First-principles data

crystal  space group  case  functional  result  experiment
Sr6PdAu2N  P2_1/c  -  DFT (r2SCAN)  energy above hull 67 meV/atom; cohesive energy 3.26 eV/atom; states at Fermi level 0.63 per eV per atom; unenhanced Sommerfeld coefficient 14.8 mJ/(mol K²); density 5.62 g/cm³; formation energy with spin-orbit coupling -0.610 eV/atom  -
CrRh2  I4_1/amd  -  PBEsol+DMFT  electronic heat capacity coefficient γ 16.341 mJ/(mol K²)  -
Ni2AuInSb  P3m1  (11-20) surface, 4.2 Å film  PBEsol+DMFT  electronic heat capacity coefficient γ 18.825 mJ/(mol K²)  -
V5Ni  P2/m  -  PBEsol+DMFT  electronic heat capacity coefficient γ 24.852 mJ/(mol K²)  -
Sr3Mg4Ga4  Immm  -  DFT (r2SCAN)  energy above hull 38 meV/atom; cohesive energy 2.49 eV/atom; states at Fermi level 0.61 per eV per atom; unenhanced Sommerfeld coefficient 15.8 mJ/(mol K²); density 3.74 g/cm³  -
CuIn5Se4S4  P-42m  -  r2SCAN+rVV10  vibrational entropy (50 K) 85 J/(mol K); vibrational entropy (100 K) 207 J/(mol K); vibrational entropy (200 K) 393 J/(mol K); vibrational entropy (298 K) 519 J/(mol K); vibrational entropy (600 K) 755 J/(mol K); vibrational entropy (1000 K) 931 J/(mol K)  -
PbVO2H  P4/mmm  -  PBEsol+DMFT  electronic heat capacity coefficient γ 28.455 mJ/(mol K²)  -
zinc-blende MnSe  -  -  DFT (r2SCAN)  isochoric heat capacity (50 K) 17.8 J/(mol K); isochoric heat capacity (100 K) 33.4 J/(mol K); isochoric heat capacity (200 K) 44.4 J/(mol K); isochoric heat capacity (298 K) 47.4 J/(mol K); isochoric heat capacity (600 K) 49.2 J/(mol K); isochoric heat capacity (1000 K) 49.6 J/(mol K)  MnSe (α (B1), Fm-3m): heat capacity 51.04 J/(mol K) (298 K)
SrCuZn11  C2/m  -  DFT (r2SCAN)  energy above hull 74 meV/atom; cohesive energy 1.83 eV/atom; states at Fermi level 0.31 per eV per atom; unenhanced Sommerfeld coefficient 9.4 mJ/(mol K²); density 7.13 g/cm³  -
La2PtSn2  C2/m  -  DFT (r2SCAN)  energy above hull 16 meV/atom; cohesive energy 5.06 eV/atom; states at Fermi level 0.63 per eV per atom; unenhanced Sommerfeld coefficient 7.40 mJ/(mol K²); density 8.58 g/cm³; formation energy with spin-orbit coupling -1.041 eV/atom  -
ordered Ge0.75Si0.25O2  Pmmm  -  DFT (PBEsol)  lowest optical phonon at the zone centre (negative if imaginary) 141.3 cm⁻¹; mean linear thermal expansion coefficient at 300 K 5.160 10⁻⁶/K; mean Grüneisen parameter at 300 K 1.210; heat capacity at constant pressure at 300 K 50.16 J/(mol K); entropy at 298.15 K 38.67 J/(mol K)  -
MnRu3Ir12  P4/mmm  -  DFT (r2SCAN)  energy above hull 4 meV/atom; cohesive energy 6.82 eV/atom; states at Fermi level 0.86 per eV per atom; unenhanced Sommerfeld coefficient 32.5 mJ/(mol K²); density 19.73 g/cm³; formation energy with spin-orbit coupling -0.097 eV/atom  -
AuAsS  Pca21  -  r2SCAN+rVV10  isochoric heat capacity (50 K) 23.4 J/(mol K); isochoric heat capacity (100 K) 44.1 J/(mol K); isochoric heat capacity (200 K) 63.0 J/(mol K); isochoric heat capacity (298 K) 69.0 J/(mol K); isochoric heat capacity (600 K) 73.2 J/(mol K); isochoric heat capacity (1000 K) 74.4 J/(mol K)  -
La3Al2Ge4  C2/m  -  DFT (r2SCAN)  energy above hull 57 meV/atom; cohesive energy 4.57 eV/atom; states at Fermi level 0.40 per eV per atom; unenhanced Sommerfeld coefficient 8.55 mJ/(mol K²); density 5.90 g/cm³  -
Sr2Ca2Sb2O  I4/mmm  -  r2SCAN, harmonic  ratio of the lowest phonon gap's upper edge to its lower (1 if there is no gap) by r2SCAN 1; zero-point energy by r2SCAN 28.6 meV per atom; vibrational entropy at 298 K by r2SCAN 254.1 J/(mol K)  -
Fe3Co4  R3m  -  DFT (r2SCAN)  energy above hull 74 meV/atom; cohesive energy 4.82 eV/atom; states at Fermi level 0.73 per eV per atom; unenhanced Sommerfeld coefficient 12.04 mJ/(mol K²); density 8.45 g/cm³  -
ordered BaS0.25Se0.75  P4/mmm  -  PET-OMAD-S (machine-learned potential)  entropy at 298.15 K 90.42 J/(mol K)  -
MnRh5  Amm2  -  DFT (r2SCAN)  energy above hull 53 meV/atom; cohesive energy 5.18 eV/atom; states at Fermi level 1.38 per eV per atom; unenhanced Sommerfeld coefficient 19.50 mJ/(mol K²); density 11.48 g/cm³  -
TiS  P63/mmc  -  PBEsol+DMFT  electronic heat capacity coefficient γ 4.786 mJ/(mol K²)  -
Sc3Ni2Hg  P4/mmm  -  PBEsol+DMFT  electronic heat capacity coefficient γ 12.708 mJ/(mol K²)  -
LiRh2Si  Fm-3m  -  PBEsol+DMFT  electronic heat capacity coefficient γ 2.444 mJ/(mol K²)  -
NbCo3  -  slab cut parallel to the (0001) plane, around 14 angstroms thick, outermost cobalt swapped out for iridium  PBEsol+DMFT  electronic heat capacity coefficient γ 12.604 mJ/(mol K²)  -
RbP4N7  Pnma  -  DFT (r2SCAN)  vibrational entropy (50 K) 10 J/(mol K); vibrational entropy (100 K) 36 J/(mol K); vibrational entropy (200 K) 96 J/(mol K); vibrational entropy (298 K) 155 J/(mol K); vibrational entropy (600 K) 302 J/(mol K); vibrational entropy (1000 K) 437 J/(mol K)  -
HfTi2S6  P-31m  -  r2SCAN+rVV10, quasi-harmonic to first order, at constant pressure, with the electrons' part, if any  heat capacity at constant pressure at 300 K by r2SCAN 203.4 J/(mol K)  -